Simulation summary

crystal & symmetry & case & functional & remark & result & lab value \\
\hline
Ti$_8$MnSn$_2$ & Immm & - & DFT-r2SCAN & - & formation energy -0.22 eV atom⁻¹ & - \\
RbInBr$_2$ & P4/mmm & - & r²SCAN+rVV10 & - & valence-band separation E$_{v1}$ − E$_{v2}$ 2.35 eV & - \\
Mg$_3$PuZr$_2$N$_6$ & C2/m & - & DFT-r2SCAN & - & magnetic moment at the Pu site 3.57 Bohr magnetons & - \\
C14H13BrN2PdS & P-1 & - & r²SCAN+rVV10 shifted to the HSE06 gap & - & calculated blueshift of the absorption onset from the bandgap 0.05 eV; photon energy at which the direct absorption coefficient reaches 10 μm⁻¹ 2.52 eV; coefficient of direct absorption for 589 nm light 0.00 per μm; ideal solar conversion efficiency of a 0.5 micron thick PV cell without phonon-assisted absorption 14.9 % & - \\
Zn$_3$In$_2$O$_6$ & R3m & - & DFT-HSE06 & - & calculated electronic band gap 2.23 eV & Zn3In2O6 (lamellar, wurtzite-type ZnO slabs interspersed with InO3 lamella, R-3m): band gap 2.6 eV \\
Ga$_4$BAs$_3$Sb$_2$(11$\bar{2}$0) surface & R3m & 4.0 Å thin film & DFT-HSE06 & - & surface electron affinity (EA) 3.56 eV & - \\
AgCuZnSiTe$_2$Se$_2$ & P1 & - & rev-vdW-DF2 & doubtful: it includes the strain energy of another functional's geometry & mixing energy relative to AgCuZnSiSe$_4$ and AgCuZnSiTe$_4$ in the I$\bar{4}$ structure 9.665 meV per atom & - \\
AgInGeTe$_4$ & I$\bar{4}$ & $\mathrm{V_{Ge}}$ & r²SCAN+rVV10 with HSE06 band edges & further charges may be stable & unpaired-spin count for q = +2 0.00; unpaired-spin count for q = 0 0.00; unpaired-spin count for q = -1 1; unpaired-spin count for q = -3 1 & - \\
La$_4$YP$_5$ & I4/m & - & r²SCAN+rVV10 & - & imaginary dielectric function ε$_2$ (interband only) at 0.5 eV 10; imaginary dielectric function ε$_2$ (interband only) at 0.75 eV 10; imaginary dielectric function ε$_2$ (interband only) at 1 eV 9.3; imaginary dielectric function ε$_2$ (interband only) at 1.25 eV 8.4; imaginary dielectric function ε$_2$ (interband only) at 1.5 eV 8.1; imaginary dielectric function ε$_2$ (interband only) at 2 eV 8.3 & - \\
Mg$_2$CdZn$_2$Se$_5$ & I$\bar{4}$m2 & - & PBE0-1/3+SOC & - & calculated direct gap E$_g$,dir 3.538 eV & - \\
CuF$_3$ & C2/m & - & r²SCAN+rVV10 & - & calculated electronic band gap 1.78 eV & - \\
MgMn$_2$(PO$_4$)$_2$ & P$\bar{1}$ & - & r²SCAN+U & - & site-averaged Mn spin moment (incl. induced contributions) 5 Bohr magnetons & - \\
Ru$_2$IrO$_6$ & P$\bar{3}$m1 & +1.6% equibiaxial strain in (0001) & HSEsol+SOC & - & electronic density of states near the Fermi level (within about 0.2 eV) 0.233 states/eV per atom & - \\
SrCuSn & P4/nmm & - & DFT (LDA) & - & electronic density of states near the Fermi level (within about 0.2 eV) 0.492 states/eV per atom & - \\
Ca$_2$AuSb & Fm$\bar{3}$m & $\mathrm{H_{i}}$, growth conditions giving the lowest defect formation energy & r²SCAN+rVV10 with HSE06 band edges & - & formation energy E$_f$ of the defect with charge +1 for a Fermi level at the top of the valence band 1.29 eV; formation energy E$_f$ of the defect with charge 0 for a Fermi level at the top of the valence band 1.53 eV; formation energy E$_f$ of the defect with charge -1 for a Fermi level at the top of the valence band 1.54 eV & - \\
BaTbAgTe$_3$ & Cmcm & - & r²SCAN+rVV10 & - & single-crystal elastic constant C44 9.8 GPa; single-crystal elastic constant C55 23.0 GPa; single-crystal elastic constant C66 32.9 GPa & - \\
GaGeSb & R$\bar{3}$m & - & DFT-r2SCAN & without LO-TO splitting & highest-frequency Γ mode without LO–TO splitting 254 cm^-1 & - \\
Ni$_3$In$_2$ & P6$_3$/mmc & - & MACE-MPA-0 (machine-learned potential) & - & Hill-averaged shear modulus G$_H$ 47.79 GPa; Hill Young's modulus E$_H$ 122.8 GPa; single-crystal elastic constant C11 174.3 GPa; single-crystal elastic constant C12 81.42 GPa; single-crystal elastic constant C13 38.90 GPa; single-crystal elastic constant C33 188.3 GPa & - \\
ZnHfN$_2$ & I$\bar{4}$2d & - & DFT-r2SCAN & - & shear modulus μ 52.7 GPa; modulus of elasticity 142 GPa; ν 0.35; density 8.40 g/cm³; inverse volume compressibility 153 GPa; Ranganathan–Ostoja-Starzewski anisotropy index 0.96 & - \\
KNaZn$_2$As$_2$ & P$\bar{3}$m1 & - & DFT-PBEsol & - & Debye temperature derived from elastic moduli 290.1 K & - \\
InGaZnO$_4$(11$\bar{2}$0) (R3m)/Pb$_2$ZrTiO$_6$(110) (I4mm) [perovskite (100)] interface & - & - & r²SCAN+rVV10 & - & work of separation W$_{sep}$ 1.99 J/m²; shortest distance across the interface 1.98 Å; interface dipole potential 0.52 eV & - \\
Sc$_2$Ag$_3$Sn$_3$ & Pmmm & - & DFT-r2SCAN & - & N(E$_F$) with SOC 0.34 per eV per atom & - \\
MgHfZrZn & P4mm & - & HISS+SOC & - & calculated electronic band gap 0.00 eV & - \\
ZnInGaTe$_2$Se$_2$ & C2 & - & r²SCAN and r²SCAN+rVV10 & - & static k value 10.9 & - \\
α-Al$_2$O$_3$ & R$\bar{3}$c & $\mathrm{Si_{Al}}$–$\mathrm{V_{O}}$ center & DFT-r2SCAN & Si_Al–v_O can rearrange into a lower defect & (3+/2+) triple donor level above the valence band 2.18 eV; (2+/+) double donor level above the valence band 2.61 eV; (+/-) transition level above the valence band 5.53 eV; (-/2-) double acceptor level above the valence band 6.05 eV & - \\
Ta$_3$Ru$_4$Cu & Pmmm & - & DFT-r2SCAN & - & single-crystal elastic constant C44 84.4 GPa; single-crystal elastic constant C55 129 GPa; single-crystal elastic constant C66 129 GPa & - \\
Ti3AlC2 & P63/mmc & - & DFT-r2SCAN & - & real permittivity ε′ at 633 nm 6.0; imaginary dielectric function ε$_2$(633 nm) 18 & - \\
Li4Ir3Al5 & Imm2 & - & DFT-r2SCAN & - & compression modulus 125 GPa & - \\
CsRu2As2 & I4/mmm & 99Ru Mössbauer spectrum & DFT-r2SCAN & - & isomeric shift of ruthenium referred to Ru metal -0.46 mm/s; nuclear quadrupole coupling constant of ruthenium 0.28 mm/s; V$_{zz}$ at the Ru nucleus 3.57 ×10²¹ V/m²; Ru-site field-gradient asymmetry parameter 0.00 & - \\
Sc$_5$MnRh$_6$ & Immm & - & DFT-r2SCAN & - & maximum ρλ over the transport axes 23.4 ×10⁻¹⁶ Ω m²; transport spin polarization 3 % & - \\
Sn2Zn2Se3Te & C2 & - & MACE-MPA-0 (machine-learned potential) & doubtful: it relaxed to a cell whose proportions differ from the given one's by over 8% & lowest zone-centre optic mode frequency (negative when imaginary) 40.10 cm^-1 & - \\
Cs2LiGaAs2 & Ibam & - & DFT-HSE06 & - & calculated electronic band gap 1.79 eV & - \\